Simulation summary

- Nb3SnH2 (space group P4_2/mmc): r²SCAN atomic volume 13.3 A^3/atom
- AgSbI4 (space group P2/c): r2SCAN+rVV10 atomic volume 37.5 A^3/atom